Simulation summary

Al1 B1 P2 (P-6m2) by DFT-LDA → unit cell volume (Z = 1) 80.14 Å³
LaRuC2 (Cmcm) by GGA-PBEsol → cell volume V 222.8 Å³, number of atoms in the cell 16
As2 S1 Te2 (C2/m) by r2SCAN+rVV10 → cell volume V (20 atoms) 540.6 Å³, volume per atom 27.03 Å³
Re4Se5Te3 (P3m1) by PBE+D3(BJ) → unit-cell volume 250.4 Å³, number of formula units Z 1